First-principles data

According to r2SCAN meta-GGA, Si: silicon with 2 Al and 1 P added, and 4 Si removed, in charge state −2, structure df11d9 has an energy referenced to the starting point of -0.17 eV.
At the PBEsol level, HfO2: monoclinic HfO2 with 3 C, 1 F and 1 H added, and 3 O removed, in charge state +2, structure f539df shows an energy referenced to the starting point of -0.56 eV.